Simulation summary

RhTl2LiBr6 [P-3m1] by r2SCAN+rVV10 shifted to the HSE06 gap → refractive index in the long-wavelength limit 2.19, high-frequency dielectric constant 4.78, refractive index n (λ = 589 nm) 2.30, optical anisotropy Δn in the long-wavelength limit 0.055, birefringence value (Δn) at λ = 589 nm 0.070, absorption threshold for vertical transitions at α = 1 μm⁻¹ 2.85 eV